## potassium plumbate (Cmc2_1), temperature: 300 K
DFT-r2SCAN results
frequency at 50% cumulative lattice thermal conductivity for 100 nm grains: 49 1/cm
frequency at 90% cumulative lattice thermal conductivity for 100 nm grains: 359 1/cm

## Mg3 Mo1 N3 (Cmcm), temperature: 300 K
DFT-r2SCAN results
frequency at 50% cumulative lattice thermal conductivity for 100 nm grains: 105 1/cm
frequency at 90% cumulative lattice thermal conductivity for 100 nm grains: 287 1/cm

## Al2 As2 O7 Sr1 (R32), temperature: 300 K
DFT-r2SCAN results
frequency at 50% cumulative lattice thermal conductivity for 100 nm grains: 70 1/cm
frequency at 90% cumulative lattice thermal conductivity for 100 nm grains: 197 1/cm

## I12 La6 Na1 Os1 (R-3), temperature: 300 K
r²SCAN+rVV10 results
frequency at 50% cumulative lattice thermal conductivity for 100 nm grains: 19 1/cm
frequency at 90% cumulative lattice thermal conductivity for 100 nm grains: 88 1/cm

## Ba2 Br1 Cu1 O2 (R-3m), temperature: 300 K
r²SCAN+rVV10 results
frequency at 50% cumulative lattice thermal conductivity for 100 nm grains: 56 1/cm
frequency at 90% cumulative lattice thermal conductivity for 100 nm grains: 95 1/cm

## barium indium tantalate (Fm-3m), temperature: 600 K
DFT-r2SCAN results
frequency at 50% cumulative lattice thermal conductivity for 100 nm grains: 104 1/cm
frequency at 90% cumulative lattice thermal conductivity for 100 nm grains: 307 1/cm

## As1 La1 P4 (P2_1/m), temperature: 300 K
DFT-r2SCAN results
frequency at 50% cumulative lattice thermal conductivity for 100 nm grains: 63 1/cm
frequency at 90% cumulative lattice thermal conductivity for 100 nm grains: 141 1/cm

## CaMn2SnO6 (R3), at 600 K
r²SCAN+U results
frequency at 50% cumulative lattice thermal conductivity for 100 nm grains: 83 1/cm
frequency at 90% cumulative lattice thermal conductivity for 100 nm grains: 200 1/cm

## Ga2 Mg2 Te5 (P-3m1), temperature: 300 K
r²SCAN+rVV10 results
frequency at 50% cumulative lattice thermal conductivity for 100 nm grains: 52 1/cm
frequency at 90% cumulative lattice thermal conductivity for 100 nm grains: 81 1/cm

## C4 Ca2 Fe1 Mg1 O12 (P-1), temperature: 600 K
r²SCAN+U results
frequency at 50% cumulative lattice thermal conductivity for 100 nm grains: 82 1/cm
frequency at 90% cumulative lattice thermal conductivity for 100 nm grains: 237 1/cm

## Al1 Ca1 F1 Ge1 (P4/nmm), temperature: 600 K
DFT-r2SCAN results
frequency at 50% cumulative lattice thermal conductivity for 100 nm grains: 96 1/cm
frequency at 90% cumulative lattice thermal conductivity for 100 nm grains: 278 1/cm

## BaCaFeN2 (C2/m), at 600 K
DFT-r2SCAN results
frequency at 50% cumulative lattice thermal conductivity for 100 nm grains: 56 1/cm
frequency at 90% cumulative lattice thermal conductivity for 100 nm grains: 128 1/cm

## Ca3 S4 Sr1 (Cmmm), temperature: 300 K
DFT-r2SCAN results
frequency at 50% cumulative lattice thermal conductivity for 100 nm grains: 108 1/cm
frequency at 90% cumulative lattice thermal conductivity for 100 nm grains: 205 1/cm

## B2 Mn1 O6 Sn2 (C2/m), temperature: 300 K
r²SCAN+U+rVV10 results
frequency at 50% cumulative lattice thermal conductivity for 100 nm grains: 50 1/cm
frequency at 90% cumulative lattice thermal conductivity for 100 nm grains: 188 1/cm

## Nd3MnAlS7 (P63), at 600 K
DFT-r2SCAN results
frequency at 50% cumulative lattice thermal conductivity for 100 nm grains: 39 1/cm
frequency at 90% cumulative lattice thermal conductivity for 100 nm grains: 102 1/cm

## Al1 Cu2 Ga1 S4 (I-4), temperature: 600 K
DFT-r2SCAN results
frequency at 50% cumulative lattice thermal conductivity for 100 nm grains: 47 1/cm
frequency at 90% cumulative lattice thermal conductivity for 100 nm grains: 81 1/cm

## B3 Be3 F4 Li1 O9 Sr3 (R3m), temperature: 300 K
DFT-r2SCAN results
frequency at 50% cumulative lattice thermal conductivity for 100 nm grains: 69 1/cm
frequency at 90% cumulative lattice thermal conductivity for 100 nm grains: 361 1/cm

## Cr5 Mg1 Se8 (F-43m), temperature: 300 K
DFT-r2SCAN results
frequency at 50% cumulative lattice thermal conductivity for 100 nm grains: 50 1/cm
frequency at 90% cumulative lattice thermal conductivity for 100 nm grains: 129 1/cm

## scandium tantalate (Pnc2), temperature: 600 K
DFT-r2SCAN results
frequency at 50% cumulative lattice thermal conductivity for 100 nm grains: 81 1/cm
frequency at 90% cumulative lattice thermal conductivity for 100 nm grains: 277 1/cm

## LaOS (Cmce), at 600 K
DFT-r2SCAN results
frequency at 50% cumulative lattice thermal conductivity for 100 nm grains: 76 1/cm
frequency at 90% cumulative lattice thermal conductivity for 100 nm grains: 323 1/cm

## hexagonal elpasolite Cs2NaAlF6 (R-3m), at 300 K
DFT-r2SCAN results
frequency at 50% cumulative lattice thermal conductivity for 100 nm grains: 38 1/cm
frequency at 90% cumulative lattice thermal conductivity for 100 nm grains: 118 1/cm

## Mg2 O6 Te1 Zn1 (R3), temperature: 300 K
DFT-r2SCAN results
frequency at 50% cumulative lattice thermal conductivity for 100 nm grains: 81 1/cm
frequency at 90% cumulative lattice thermal conductivity for 100 nm grains: 186 1/cm

## lithium hexafluorobismuthate (R-3), temperature: 300 K
DFT-r2SCAN results
frequency at 50% cumulative lattice thermal conductivity for 100 nm grains: 44 1/cm
frequency at 90% cumulative lattice thermal conductivity for 100 nm grains: 202 1/cm

## Au3 F8 (P2_1/c), temperature: 300 K
r²SCAN+rVV10 results
frequency at 50% cumulative lattice thermal conductivity for 100 nm grains: 34 1/cm
frequency at 90% cumulative lattice thermal conductivity for 100 nm grains: 122 1/cm

## zinc tin arsenide (P-4m2), temperature: 300 K
r²SCAN+rVV10 results
frequency at 50% cumulative lattice thermal conductivity for 100 nm grains: 61 1/cm
frequency at 90% cumulative lattice thermal conductivity for 100 nm grains: 125 1/cm

## La1 Mg2 P3 Zn1 (P6_3/mmc), temperature: 300 K
DFT-r2SCAN results
frequency at 50% cumulative lattice thermal conductivity for 100 nm grains: 84 1/cm
frequency at 90% cumulative lattice thermal conductivity for 100 nm grains: 186 1/cm

## neodymium oxyfluoride (Pnma), temperature: 300 K
DFT-r2SCAN results
frequency at 50% cumulative lattice thermal conductivity for 100 nm grains: 79 1/cm
frequency at 90% cumulative lattice thermal conductivity for 100 nm grains: 293 1/cm

## double perovskite strontium yttrium niobate, temperature: 300 K
DFT-r2SCAN results
frequency at 50% cumulative lattice thermal conductivity for 100 nm grains: 75 1/cm
frequency at 90% cumulative lattice thermal conductivity for 100 nm grains: 230 1/cm

## wurtzite-stannite Li2CdGeS4, temperature: 300 K
DFT-r2SCAN results
frequency at 50% cumulative lattice thermal conductivity for 100 nm grains: 45 1/cm
frequency at 90% cumulative lattice thermal conductivity for 100 nm grains: 136 1/cm

## lithium magnesium germanate (Pmn2_1), temperature: 600 K
DFT-r2SCAN results
frequency at 50% cumulative lattice thermal conductivity for 100 nm grains: 112 1/cm
frequency at 90% cumulative lattice thermal conductivity for 100 nm grains: 313 1/cm

## Bi1 Nb1 O6 Ti1 (P1), temperature: 300 K
DFT-r2SCAN results
frequency at 50% cumulative lattice thermal conductivity for 100 nm grains: 51 1/cm
frequency at 90% cumulative lattice thermal conductivity for 100 nm grains: 322 1/cm

## Lu2GeO5 (C2/c), at 600 K
DFT-r2SCAN results
frequency at 50% cumulative lattice thermal conductivity for 100 nm grains: 50 1/cm
frequency at 90% cumulative lattice thermal conductivity for 100 nm grains: 311 1/cm